Calculated properties

hexagonal CdS, uniaxially strained by +2% along [0001]
functional: DFT (r2SCAN)
lowest ω_opt(Γ) (< 0 if imaginary): 43.03 cm-1
average electronic part of the relative permittivity: 5.421
n_∞ (orientational average): 2.328
experiment: unstrained CdS (P63mc): electronic permittivity 5.2, refractive index 2.44 (single crystal, at 633 nm, light polarisation listed as parallel, [100] acoustic wave)

ZnGa2O4 (Imma)
functional: DFT (r2SCAN)
conduction-band Fröhlich electron–phonon coupling constant: 1.10
conduction-band polaron binding energy: 85 meV
polaronic electron mass: 0.31 mₑ
hole–LO-phonon Fröhlich coupling α_h: 3.94
binding energy of the hole polaron: 318 meV
⟨ħω_LO⟩: 76 meV

monoclinic In2Ir (C2/m), +4.5% biaxial strain parallel to (001)
functional: DFT (r2SCAN)
lowest ω_opt(Γ) (< 0 if imaginary): 84.71 cm-1

tetragonal GaZn2Ca3 (P4/mmm)
functional: PET-OMAD-S (machine-learned potential)
shear modulus (VRH average): 23.76 GPa
VRH Young's modulus: 58.87 GPa
C11: 54.73 GPa
C12: 29.16 GPa
C13: 28.21 GPa
C33: 57.33 GPa

tetragonal Mn2Ca2Si2C (I4/mmm)
functional: r²SCAN+rVV10
average Ca Bader charge: 1.31 e
average Mn Bader charge: 0.76 e
average Si Bader charge: -1.36 e
average C Bader charge: -1.44 e

rhombohedral ordered Rb0.5Na0.5DyO2 (R-3m)
functional: hybrid DFT (HSE06)
remark: 4f levels left out
computed min. direct gap: 5.50 eV
computed band gap including spin-orbit coupling: 5.32 eV

tetragonal ordered CaAu2In0.5Ga1.5 (P-4m2)
functional: DFT (r2SCAN)
calcium electric field gradient (V_zz): 0.88 ×10²¹ V/m²
EFG asymmetry parameter η at the Ca site: 0.10
abs(C_Q) for Ca: 0.866 MHz
highest-frequency Ca NQR line: 0.185 MHz
indium electric field gradient (V_zz): -6.16 ×10²¹ V/m²
EFG asymmetry parameter η at the In site: 0.00

CaLiAs (P-6m2)
functional: DFT (LDA)
E_f: -0.96 eV per atom

monoclinic AlGa4BN2As4 (Cm)
functional: HSEsol
computed E_gap: 0.00 eV

Mo3S2Se4, sheet
functional: DFT-PBEsol
remark: doubtful
electron affinity (EA): 3.66 eV

α-quartz GeO2, migration of the W interstitial, q = +2
functional: RPA+ on r²SCAN's orbitals
remark: r2SCAN's barrier changed by +0.51 eV from the smaller supercell to the larger, so it may not be converged in the cell's size; In r2SCAN a form with the displaced host atom further from the guest, or the host further rearranged, lies up to 0.1 eV below the lowest compact form; this method missed its lab check
migration barrier along [0 0 1]: 1.53 eV

cubic SnPd2Y (Fm-3m)
functional: DFT (r2SCAN)
spectral reflectance R(λ) at 450 nm: 24 %
spectral reflectance R(λ) at 550 nm: 55 %
spectral reflectance R(λ) at 633 nm: 57 %
spectral reflectance R(λ) at 650 nm: 58 %

AuCu5Sn4Bi2 (P3m1), neutral Sn vacancy (site 3 of 4), 36-atom cell, from the pure elements
functional: MACE-MPA-0 (machine-learned potential)
defect formation energy: 1.32 eV

sphalerite ZnTe, Te monovacancy paired with a Cl atom occupying a Te lattice site
functional: hybrid DFT (HSE06)
metastable charge-state transition level (3+/2+) referenced to the VBM: 1.06 eV
metastable charge-state transition level (3+/2+) under the CBM: 1.18 eV

double perovskite In2MnNiO6
functional: r²SCAN+U, with PBEsol+U's ε∞
highest zone-centre vibrational frequency including the LO shift: 677 cm-1
largest principal refractive index: 2.68

rhombohedral BeZn3S4 (R3m), p-type conduction
functional: r²SCAN + SOC
Seebeck coefficient S at T = 600 K and doping concentration 1e+18 cm⁻³: 638 μV/K
Seebeck coefficient S at T = 600 K and doping concentration 1e+19 cm⁻³: 441 μV/K
Seebeck coefficient S at T = 600 K and doping concentration 1e+20 cm⁻³: 248 μV/K
Seebeck coefficient S at T = 600 K and doping concentration 1e+21 cm⁻³: 97 μV/K

scheelite-type CrSrO4, O monovacancy
functional: r²SCAN with HSE06 band edges
remark: further charges may be stable
number of unpaired electrons per defect of charge +2: 0.00
number of unpaired electrons per defect of charge +1: 1

tetragonal InPt2Ti2 (P4_2/mnm)
functional: DFT (r2SCAN)
incompressibility: 172 GPa

monoclinic ordered CoGe0.5Si0.5 (P2_1)
functional: DFT (r2SCAN)
average volume per atom: 11.2 Å³ per atom

cubic Ni16V6Si7 (Fm-3m)
functional: r²SCAN + SOC
m_L(V) with spins along the c direction: -0.015 μB
orbital moment μ_L of V for spins parallel to the a axis: -0.015 μB

monoclinic Ga3ZnSc3 (C2/m)
functional: DFT (r2SCAN)
E_f: -0.63 eV per atom

double perovskite Ca2NaIO6, Li atom occupying a Ca lattice site
functional: r²SCAN with HSE06 band edges
remark: further charges may be stable
FWHM at 300 K of the luminescence from electron capture by a centre of charge 0: 0.73 eV

hexagonal NbHf2B6 (P6/mmm)
functional: DFT (r2SCAN)
incompressibility: 268 GPa

cubic NiAsS (P2_13), (110) facet, S termination above Ni2AsS
functional: DFT (r2SCAN)
Δz of surface S (positive away from the slab center): -0.18 Å